Calculated properties

formula	symmetry	case	theory	result
Sb2O5	C2/c	evaluated at temperature T = 600 K	r²SCAN	3rd-order/2nd-order force ratio in percent for thermal displacements with classical statistics 19; 100 × τ_4ph⁻¹/τ_total⁻¹ for heat-carrying modes 6; percentage of lattice thermal conductivity from wave-like tunnelling 6
alpha-TeO2	-	evaluated at temperature T = 600 K	r²SCAN	3rd-order/2nd-order force ratio in percent for thermal displacements with classical statistics 21; 100 × τ_4ph⁻¹/τ_total⁻¹ for heat-carrying modes 15; percentage of lattice thermal conductivity from wave-like tunnelling 28
TlPt2S3	P-3m1	at 600 K	r²SCAN	3rd-order/2nd-order force ratio in percent for thermal displacements with classical statistics 22; 100 × τ_4ph⁻¹/τ_total⁻¹ for heat-carrying modes 20; percentage of lattice thermal conductivity from wave-like tunnelling 15
Sr3SbBO3	P63/mmc	at 600 K	r²SCAN	3rd-order/2nd-order force ratio in percent for thermal displacements with classical statistics 22; 100 × τ_4ph⁻¹/τ_total⁻¹ for heat-carrying modes 13; percentage of lattice thermal conductivity from wave-like tunnelling 13
Sr2Mn3(HPO4)2(PO4)2	P21/c	at 300 K	r2SCAN+U	3rd-order/2nd-order force ratio in percent for thermal displacements with classical statistics 14; 100 × τ_4ph⁻¹/τ_total⁻¹ for heat-carrying modes 18; percentage of lattice thermal conductivity from wave-like tunnelling 51
mawsonite (SnFe2Cu6S8)	-	evaluated at temperature T = 300 K	r²SCAN	3rd-order/2nd-order force ratio in percent for thermal displacements with classical statistics 24; 100 × τ_4ph⁻¹/τ_total⁻¹ for heat-carrying modes 13; percentage of lattice thermal conductivity from wave-like tunnelling 4
Sn2MgK2S6	C2/m	evaluated at temperature T = 300 K	r2SCAN+rVV10	3rd-order/2nd-order force ratio in percent for thermal displacements with classical statistics 19; 100 × τ_4ph⁻¹/τ_total⁻¹ for heat-carrying modes 5; percentage of lattice thermal conductivity from wave-like tunnelling 9
jeppeite (Ti6K2O13)	-	evaluated at temperature T = 300 K	r²SCAN	3rd-order/2nd-order force ratio in percent for thermal displacements with classical statistics 14; 100 × τ_4ph⁻¹/τ_total⁻¹ for heat-carrying modes 7; percentage of lattice thermal conductivity from wave-like tunnelling 17
SrSnSiO5	C2/c	at 300 K	r²SCAN	3rd-order/2nd-order force ratio in percent for thermal displacements with classical statistics 14; 100 × τ_4ph⁻¹/τ_total⁻¹ for heat-carrying modes 12; percentage of lattice thermal conductivity from wave-like tunnelling 13
KNiGa2(PO4)3·2H2O	C2/c	evaluated at temperature T = 300 K	r2SCAN+U	3rd-order/2nd-order force ratio in percent for thermal displacements with classical statistics 14; percentage of lattice thermal conductivity from wave-like tunnelling 37
GaPtO4	I4_1md	evaluated at temperature T = 300 K	r²SCAN	3rd-order/2nd-order force ratio in percent for thermal displacements with classical statistics 12; 100 × τ_4ph⁻¹/τ_total⁻¹ for heat-carrying modes 4; percentage of lattice thermal conductivity from wave-like tunnelling 1
Ba2H3Br	P-3m1	evaluated at temperature T = 300 K	r²SCAN	3rd-order/2nd-order force ratio in percent for thermal displacements with classical statistics 20; 100 × τ_4ph⁻¹/τ_total⁻¹ for heat-carrying modes 22; percentage of lattice thermal conductivity from wave-like tunnelling 7